Calculated properties

C11H11NO4S [P-1] by r²SCAN+rVV10 shifted to the HSE06 gap -> long-wavelength index of refraction 1.80, electronic part of the relative permittivity (ε_el) 3.25, refractive index at a wavelength of 589 nm 1.88, long-wavelength refractive-index anisotropy 0.441, birefringence Δn at 589 nm 0.580, ν_d 11
InTi4Se8 [#216] by r²SCAN shifted to the HSE06 gap -> long-wavelength index of refraction 3.42, electronic part of the relative permittivity (ε_el) 11.7, refractive index at a wavelength of 589 nm 3.71, photon energy hν at the 1 per micron onset of direct absorption 1.27 eV, calculated E_onset − E_g 0.26 eV, photon energy hν at the 10 per micron onset of direct absorption 1.34 eV
RaLa2MnS5 [#140] by r²SCAN+rVV10 shifted to the HSE06 gap -> long-wavelength index of refraction 2.53, electronic part of the relative permittivity (ε_el) 6.38, refractive index at a wavelength of 589 nm 2.72, long-wavelength refractive-index anisotropy 0.016, birefringence Δn at 589 nm 0.035, photon energy hν at the 1 per micron onset of direct absorption 2.51 eV
orthorhombic langbeinite-type K2Co2(SO4)3 by r²SCAN+U shifted to the HSE06 gap -> long-wavelength index of refraction 1.63, electronic part of the relative permittivity (ε_el) 2.65, refractive index at a wavelength of 589 nm 1.64, long-wavelength refractive-index anisotropy 0.001, birefringence Δn at 589 nm 0.001, ν_d 66
CsKZnH4 [#63] by r²SCAN shifted to the HSE06 gap -> long-wavelength index of refraction 1.68, electronic part of the relative permittivity (ε_el) 2.82, refractive index at a wavelength of 589 nm 1.72, long-wavelength refractive-index anisotropy 0.024, birefringence Δn at 589 nm 0.031, ν_d 22
Sr2MgRhO6 [#87] by r²SCAN shifted to the HSE06 gap -> long-wavelength index of refraction 2.96, electronic part of the relative permittivity (ε_el) 8.76, refractive index at a wavelength of 589 nm 2.17, long-wavelength refractive-index anisotropy 0.053, birefringence Δn at 589 nm 0.602, photon energy hν at the 1 per micron onset of direct absorption 1.34 eV
SrCaAuSb [#216] by r²SCAN+rVV10 shifted to the HSE06 gap -> long-wavelength index of refraction 5.04, electronic part of the relative permittivity (ε_el) 25.4, refractive index at a wavelength of 589 nm 3.61, photon energy hν at the 1 per micron onset of direct absorption 0.72 eV, calculated E_onset − E_g 0.01 eV, photon energy hν at the 10 per micron onset of direct absorption 0.90 eV
CsScTeSe [#160] by r²SCAN+rVV10 shifted to the HSE06 gap -> long-wavelength index of refraction 2.58, electronic part of the relative permittivity (ε_el) 6.67, refractive index at a wavelength of 589 nm 3.11, long-wavelength refractive-index anisotropy 0.167, birefringence Δn at 589 nm 0.575, photon energy hν at the 1 per micron onset of direct absorption 2.22 eV
BiMgS2Cl [C2/m] by r²SCAN shifted to the HSE06 gap with spin–orbit coupling -> long-wavelength index of refraction 2.60, electronic part of the relative permittivity (ε_el) 6.74, refractive index at a wavelength of 589 nm 2.86, long-wavelength refractive-index anisotropy 0.311, birefringence Δn at 589 nm 0.487, photon energy hν at the 1 per micron onset of direct absorption 2.66 eV
NaGdCu6O8 [#200] by r²SCAN shifted to the HSE06 gap -> long-wavelength index of refraction 2.60, electronic part of the relative permittivity (ε_el) 6.76, refractive index at a wavelength of 589 nm 2.90, photon energy hν at the 1 per micron onset of direct absorption 2.58 eV, calculated E_onset − E_g 0.26 eV, photon energy hν at the 10 per micron onset of direct absorption 2.94 eV
KRaUO4 [#107] by r²SCAN+U shifted to the HSE06 gap -> long-wavelength index of refraction 1.89, electronic part of the relative permittivity (ε_el) 3.57, refractive index at a wavelength of 589 nm 1.92, long-wavelength refractive-index anisotropy 0.069, birefringence Δn at 589 nm 0.071, ν_d 37
Li2Ba2CeS5 [#12] by r²SCAN shifted to the HSE06 gap -> long-wavelength index of refraction 2.26, electronic part of the relative permittivity (ε_el) 5.11, refractive index at a wavelength of 589 nm 2.44, long-wavelength refractive-index anisotropy 0.175, birefringence Δn at 589 nm 0.241, photon energy hν at the 1 per micron onset of direct absorption 2.50 eV